First-principles data

PBEsol gives Au4CdHgBr8 (space group Amm2) (remark: doubtful: it relaxed to a cell whose proportions differ from the given one's by over 8%) a unit cell volume (28 atoms) of 840.1 Å³ and a volume per atom of 30.00 Å³.
r2SCAN predicts that Ba2NiO4 (space group I4/mmm) has a conventional cell volume of 203.7 Å³ and a number of formula units Z of 2.
PBE gives KBaAs (space group P4/nmm) a unit cell volume of 263.8 Å³, a number of atoms in the cell of 6 and a volume per atom of 43.97 Å³.
HSE06 gives Y2PdAu3Ga4 (space group P-4m2) a unit-cell volume of 193.5 Å³ and a number of atoms in the cell of 10.
PBEsol predicts that Cs2K2OIBr (space group I4mm) has a unit cell volume (14 atoms) of 518.4 Å³ and a volume per atom of 37.03 Å³.
Hartree-Fock+SOC predicts that BeCd3Te4 (space group P-43m) has a unit cell volume of 275.3 Å³ and a number of atoms in the cell of 8.
PBEsol predicts that Pt3Sn (space group Pmmn) has a unit cell volume of 129.2 Å³ and a number of formula units Z of 2.
LDA gives NpMn2Ge2 (space group I4/mmm) (remark: not the ground state) a cell volume V of 154.0 Å³, a number of formula units Z of 2 and a volume per atom of 15.40 Å³.
r2SCAN+U gives MgTi3O6 (space group R-3) a cell volume V (hexagonal axes, 30 atoms) of 325.8 Å³.
r2SCAN+rVV10 predicts that Rb2LiGaBr6 (space group Fm-3m) has a unit cell volume (Z = 4) of 1148 Å³.
r2SCAN gives UAsTe (space group P4/nmm) a volume of the conventional unit cell of 157.5 Å³ and a number of formula units Z of 2.
r2SCAN predicts that LaYGa3 (space group Cmcm) has a unit cell volume of 479.2 Å³, a number of formula units Z of 4 and a volume per atom of 23.96 Å³.